Computed values

Calculations on orthorhombic CuIrW<sub>2</sub> (Cmmm) with rSCAN (remark: doubtful) yield a mean Fermi velocity ⟨v<sub>F</sub>⟩ of 4.709 10⁵ m/s.